| Compound | Symmetry | Functional | Remark | Result | experiment |
|---|---|---|---|---|---|
| As2O3 | P-1 | r2SCAN+D4 | - | energy above competing phases 23 meV/atom | - |
| MgZnO2 | P4/mmm, No. 123 | GW (G₀W₀@PBE) | - | calculated band gap 3.37 eV | Mg0.5Zn0.5O (alloy): band gap 4.5 eV (film) |
| zirconium trichloride | P3112, No. 151 | r2SCAN+rVV10 | - | formation energy -2.06 eV/atom | ZrCl3 (phase not stated): formation enthalpy -171 kcal/mol (298 K) |
| Ca2BrF2 | I4/mmm, No. 139 | r2SCAN, for the best-conducting or the mean polarisation | above a zero of ε1 at 0.43 eV that is too damped to count | energy of the lowest plasmon for the best-conducting or the mean polarisation 1.78 eV | - |
| Na2AgP | Cmcm | r2SCAN | - | formation energy -0.43 eV/atom | - |
| Po3O4Te2 | R-3m | r2SCAN+rVV10 | - | volume 20.3 Å³/atom | - |
| RhTeBr | C2/m, No. 12 | r2SCAN+rVV10 | - | volume 25.1 Å³/atom | - |
| AgHgNO3 | P-6m2, No. 187 | HSE06+D3 | - | volume 15.2 Å³/atom | - |